Calculated properties

r2SCAN+rVV10 predicts that C3HO6Tb (Pnma) has a calculated density of 4.04 g cm⁻³.

r²SCAN predicts that amorphous Ni83P11Zr6 (remark: a learned potential made the glass; some cells are partly ordered) has a mass density (ρ) of 8.46 g cm⁻³.